First-principles data

Task: estimate the PET-OMAD-S (machine-learned potential) result for HfMoSi (Ima2).
Answer: unit cell volume (Z = 4) 192.8 Å³